Calculated properties

Calculations on the 193Ir Mössbauer spectrum of MgIr5Al4 in P4/mmm with DFT (r2SCAN) yield an average Mössbauer isomer shift (IS) referenced to iridium metal of -0.42 mm/s.